Computed values

r2SCAN+rVV10 run on NaLa₂RuO₆ (P2₁/c) finished: unit-cell volume (Z = 2) = 263.0 Å³, volume per atom = 13.15 Å³
r2SCAN+rVV10 run on BaTl₄Pb₄ (I4/mmm) finished: unit-cell volume = 568.8 Å³, number of formula units Z = 2, volume per atom = 31.60 Å³
r2SCAN run on Ga₂WN₄ (P3m1) finished: unit-cell volume = 648.5 Å³, number of atoms in the cell = 56
r2SCAN+rVV10 run on thallium niobate (R3m) finished: unit-cell volume (hexagonal axes, 15 atoms) = 204.8 Å³
HSE06 run on Po₃TeO₈ (Ia3̄) finished: unit-cell volume = 1436 Å³, number of atoms in the cell = 96, volume per atom = 14.96 Å³
r2SCAN run on TaNb (P42/mmc) finished: unit-cell volume = 148.1 Å³, number of formula units Z = 4, volume per atom = 18.51 Å³
r2SCAN run on Eu₃Co₂H₁₂ (P3̄m1) finished: unit-cell volume = 169.3 Å³, number of formula units Z = 1
LDA run on AuSnSb (P3m1) finished: unit-cell volume = 71.04 Å³, number of formula units Z = 1
HSE06 run on CdHgZn2Se4 (I-4) finished: unit-cell volume = 415.6 Å³, number of formula units Z = 2
r2SCAN+rVV10 run on Cs₂Mg₃SnP₄ (Ibam) finished: unit-cell volume (Z = 4) = 1109 Å³
r2SCAN run on AgCuAl2S4 (I-42m) finished: unit-cell volume (16 atoms) = 314.4 Å³
r2SCAN run on CoRuGeSi (P4mm) finished: unit-cell volume (Z = 1) = 51.28 Å³
PET-OMAD-S (machine-learned potential) run on Ga₃PAs₂ (P3m1) finished: unit-cell volume (12 atoms) = 261.7 Å³
r2SCAN+rVV10 run on ZnGeAsP (I212121) finished: unit-cell volume = 335.2 Å³, number of formula units Z = 4
GAM run on CsRbK₂Cd₄As₄ (C2/m) finished: unit-cell volume = 849.3 Å³, number of formula units Z = 2, volume per atom = 35.39 Å³
PBE+D3(BJ) run on Ca₄PSbI₂ (C2/m) finished: unit-cell volume (Z = 2) = 497.6 Å³
PBEsol run on Ce4Se3O4 (Amm2) finished: unit-cell volume (22 atoms) = 403.3 Å³, volume per atom = 18.33 Å³
r2SCAN run on gray tin (tin) finished: unit-cell volume (8 atoms) = 282.9 Å³
r2SCAN run on Mg₂PdO₄ (P4₁22) finished: unit-cell volume (Z = 4) = 303.8 Å³, volume per atom = 10.85 Å³
TM run on Hf₂Zr₃NbN₆ (P6̄2m) finished: unit-cell volume (12 atoms) = 138.9 Å³
BEEF-vdW run on Ga₂AlNAs₂ (P3m1) finished: unit-cell volume = 237.2 Å³, number of formula units Z = 2
BLYP run on Sr4IrRu (P4/mmm) finished: unit-cell volume (Z = 1) = 192.4 Å³
r2SCAN+SOC run on B₅N₂P₂As (R3m) finished: unit-cell volume (hexagonal axes) = 293.0 Å³, number of formula units Z = 3
PBEsol run on NbAuIn2 (P4/mmm) finished: unit-cell volume = 75.45 Å³, number of atoms in the cell = 4, volume per atom = 18.86 Å³
r2SCAN run on SrCaAgMg (P1̄) finished: unit-cell volume = 507.7 Å³, number of formula units Z = 4
r2SCAN+rVV10 run on MgSnP₂ (P4̄m2) finished: unit-cell volume (4 atoms) = 98.56 Å³, volume per atom = 24.64 Å³
PBEsol run on Zr₃Ir (Pm3̄n) finished: unit-cell volume (8 atoms) = 153.1 Å³
r2SCAN run on Sr₇Ir₄O₁₅ (R32) finished: unit-cell volume (hexagonal axes, Z = 3) = 1094 Å³
r2SCAN+rVV10 run on berndtite (tin disulfide) (P3̄m1) finished: unit-cell volume (3 atoms) = 69.24 Å³
r2SCAN run on Cr₁₂AlGaGe₂ (Fm3̄) finished: unit-cell volume (64 atoms) = 749.8 Å³
r2SCAN run on Mg₆NbO₈ (Cmmm) finished: unit-cell volume = 609.0 Å³, number of atoms in the cell = 60
PBE run on InAlSb2 (P3m1) finished: unit-cell volume = 132.7 Å³, number of formula units Z = 1